Simulation summary

Formula, Space group, Case, Theory, Remark, Result
La3YFe4O12, Pm, -, r²SCAN+U, -, minimum Fe–O interatomic distance 1.99 Å; minimum Y–O interatomic distance 2.28 Å; minimum La–O interatomic distance 2.39 Å
Ga4SrSe7, "Pmn2_1, #31", -, r²SCAN+rVV10, -, energy above hull (E_hull) 43 meV/atom; cohesive energy 3.72 eV per atom; ρ 4.89 g/cm^3
BaCa3Te4, P63/mmc, -, r²SCAN+rVV10, -, shear modulus G 23.7 GPa; E-modulus 59.0 GPa; Poisson's ratio (μ) 0.25; ρ 4.63 g/cm^3; bulk modulus B 38.6 GPa; elastic anisotropy index Aᵁ 0.19
Al2Cu2Se3S, "C2, #5", -, r2SCAN, -, ω_max 447 cm-1; highest zone-center longitudinal optical phonon frequency 447 cm-1; mean phonon frequency 203 cm-1; TD derived from the average phonon frequency 389 K; widest gap in the phonon density of states 55 cm-1; ZPE 37.7 meV/atom
FePd2O6, -, sheet, LDA, doubtful, workfunction 7.35 eV
bismuth oxysulfide, "Pnnm, #58", "(010) surface, top layer half a layer of S, then Bi, from the bulk band edges", r2SCAN, -, surface ionization energy 5.68 eV
Ga2Ir3V, "P4/mmm, #123", -, r2SCAN, -, electric field gradient Vzz at V 0.86 ×10²¹ V/m²; electric field gradient asymmetry η at the vanadium nucleus 0.11; V quadrupolar coupling constant CQ (absolute value) 1.08 MHz; highest-frequency V NQR line 0.230 MHz; electric field gradient Vzz at Ga -2.24 ×10²¹ V/m²; electric field gradient asymmetry η at the gallium nucleus 0.04
YPtAl3, P21/m, -, r2SCAN, -, electric field gradient Vzz at Y 7.04 ×10²¹ V/m²; electric field gradient asymmetry η at the yttrium nucleus 0.02
La8GeBi3Te4, "R-3m, #166", -, r²SCAN+rVV10, -, K0 57 GPa
SrBa2O3, "P-3m1, #164", "(10-10) surface, top layer BaO, then SrO, from the bulk band edges", HSE06, -, surface ionization energy 4.12 eV
IrLaGe3, "I4mm, #107", -, PBEsol with spin–orbit coupling, -, resistivity ρ at 300 K 27.0 uOhm cm
Sr4LaO10B3, "Cm, #8", p-type transport, HSE06 with spin–orbit coupling, -, thermopower S with 1e+18 carriers/cm³ at room temperature 681 uV/K; thermopower S with 1e+19 carriers/cm³ at room temperature 483 uV/K; thermopower S with 1e+20 carriers/cm³ at room temperature 290 uV/K; thermopower S with 1e+21 carriers/cm³ at room temperature 119 uV/K
a-Tb2O3 on silicon(001), -, -, r²SCAN with hybrid band edges, a learned potential made the glass; this method failed its lab check; 4f levels left out, valence-band edge of Si above that of Tb2O3 2.46 eV; IPE threshold 2.90 eV
praseodymium oxysulfide, "P-3m1, #164", "temperature: 300, mass of: S, mass: 79.0", "Boltzmann equation in r²SCAN+rVV10, with S's mass set to 79", -, "orientation-averaged phonon thermal conductivity at room temperature from the Boltzmann transport equation using r²SCAN and a modified mass for one element 16.83 W/m-K; phonon thermal conductivity κph in the highest-κ direction at room temperature, from the Boltzmann equation with r2SCAN and a modified mass for one element 18.95 W/m-K; smallest principal component of the lattice thermal conductivity tensor at room temperature from the Boltzmann transport equation with r²SCAN and a modified mass for one element 12.60 W/m-K; κ_lat anisotropy ratio (max/min) at room temperature from the r2SCAN phonon BTE with mass substitution on a single element 1.50; mean phonon thermal conductivity of the isotopically pure crystal at room temperature from the Boltzmann transport equation in r2SCAN, with the mass of one element altered 16.98 W/m-K; mean fractional linewidth ⟨Γ/ω⟩ at room temperature from the phonon BTE (r2SCAN, one element assigned a different mass) 1.00 %"
Pb2ScNaO6, "R3, #146", -, LDA, -, formation energy from the elements -1.93 eV per atom
"R-3m Ca2AsI(0001) on F-43m GaN(110), fit 2", -, -, r²SCAN+rVV10 with HSE06 band edges, -, valence-band edge of Ca2AsI above that of GaN 0.652 eV; conduction-band edge of Ca2AsI above that of GaN -0.247 eV
IrCeGe, "Pnma, #62", 193Ir Mössbauer spectrum, r2SCAN, -, δ(Ir) relative to metallic Ir 0.76 mm/s
ZnHfN2, I-42d, "+2.4% biaxial strain in the (001) plane, other dimensions held", HSE06, -, theoretical Eg (direct) 3.901 eV
InMo4B2P, "P-6m2, #187", -, r2SCAN, -, "near-Fermi-level density of states (DOS, window half-width ≈ 0.2 eV) 0.457 states/eV per atom"
Al2Cu3Pd3, "Pmmm, #47", -, r2SCAN, -, real relative permittivity (n² − k²) at 633 nm -8.9; Im(ε) at 633 nm 17
Li3Fe2(PO4)3, R-3, -, r²SCAN+U, -, effective valence band density of states (300 K) 6e+20 cm^-3; energy separation to the next valence band of the same spin 0.00 eV; magnitude of the VBM offset between spin channels 0.12 eV
Cr2SrP2, "I4/mmm, #139", -, r2SCAN, -, formation energy from the elements -0.81 eV per atom
Ni9EuSi2, "I4_1/amd, #141", -, r2SCAN, -, "ħω_p 2.68 eV; √⟨v_F²⟩ 1.69 ×10⁵ m/s; electrical resistivity times electron MFP 14.8 ×10⁻¹⁶ Ω m²; smallest principal plasma frequency 2.36 eV; ωp,max 3.24 eV; resistivity × MFP along the best axis 12.1 ×10⁻¹⁶ Ω m²"
TaSr2N3, "C2/c, #15", Sr-on-Ta antisite defect, r²SCAN with HSE06 band edges, -, emission FWHM at room temperature for hole capture in charge state -3 0.43 eV
beta-Ca2SiO4, P21/c, -, r2SCAN, -, percent change in lattice parameter a per 1% change in volume 0.37; Δb/b (%) per 1% ΔV/V 0.29; per cent change in c-axis length for a unit-cell volume change of 1 per cent 0.40
C8H2Cu2N12O, C2/c, -, r²SCAN+rVV10, -, K0 26 GPa
AgK2Cs3Sb2, "R-3m, #166", -, r²SCAN+rVV10, -, me* (∥ ab) 0.25 m₀; electron effective mass along the c axis 0.20 m₀
In2CuO4, I4/mmm, -, HSE06, -, theoretical VBM–CBM gap 0.00 eV
Ba2Ge3Si, "P-6m2, #187", -, AM05, doubtful: it includes the strain energy of another functional's geometry, formation energy from the elements -0.44 eV per atom
Zn2Pt9Nb, "P4/mmm, #123", -, r2SCAN, -, cell volume per atom 15.1 Å³/atom
ZrHfSi, "P-62m, #189", -, r2SCAN, -, DOS at EF with SOC 0.42 per eV per atom; cohesive energy including spin-orbit coupling 6.21 eV per atom
SmCsSiS4, "P2_12_12_1, #19", Al atom occupying a Si lattice site, r²SCAN+rVV10 with HSE06 band edges, -, no. of unpaired e⁻ (charge +1) 0.00; no. of unpaired e⁻ (charge 0) 1; no. of unpaired e⁻ (charge -1) 0.00